DFT results

Task: estimate the r2SCAN meta-GGA result for K2PtPaO6 (potassium platinum protactinium oxide) in No. 225.
Answer: nearest neighbours (Pt–O) 1.97 Å, nearest neighbours (Pa–O) 2.15 Å and nearest neighbours (K–O) 2.92 Å

Task: estimate the DFT-LDA result for O2Sr2Te2Zr in No. 139.
Answer: energy of formation -2.5 eV/atom

Task: estimate the r2SCAN meta-GGA result for AgIrTeO6 in P-31c.
Answer: field gradient Vzz (Te) 7.81 ×10²¹ V/m², field gradient's asymmetry (Te) 0.00, field gradient Vzz (O) -10.7 ×10²¹ V/m² and field gradient's asymmetry (O) 0.61

Task: estimate the r2SCAN meta-GGA result for C2Fr2KO6 in No. 12.
Answer: volume 19 Å³/atom

Task: estimate the r2SCAN meta-GGA result for Cu4Au4Ge (copper gold germanide) in No. 139.
Answer: elastic constant (C11) 162 GPa, elastic constant (C12) 128 GPa, elastic constant (C13) 132 GPa, elastic constant (C33) 156 GPa, elastic constant (C44) 31.9 GPa and elastic constant (C66) 21.5 GPa

Task: estimate the r²SCAN+rVV10 result for ErMo(CN)8·4H2O in No. 129.
Answer: mean electron mass 26.00 m_e

Task: estimate the r²SCAN with spin–orbit coupling result for mobile electrons in AgIn3P2Te2 in No. 115 (remark: The undoped crystal's own electrons and holes change the coefficient by 10 μV/K or more up to 10¹⁸ per cm³ at 600 K and up to 10¹⁹ at 900 K, and the second set's often at heavier doping and lower temperature too. Those values hang on the gap, and on giving electrons and holes the same relaxation time. r2SCAN usually makes a gap too narrow. HSE06 gives these bands a gap of 0.60 eV).
Answer: highest power factor over relaxation time (with a coefficient of at least 100 microvolt per K, 300 K) 0.84 ×10¹⁰ W/(m K² s) and highest power factor over relaxation time (with a coefficient of at least 100 microvolt per K, 600 K) 2.4 ×10¹⁰ W/(m K² s)

Task: estimate the DFT-LDA result for HgPbS in P3m1 (on the lattice of HgGeS).
Answer: theoretical band gap 0.0 eV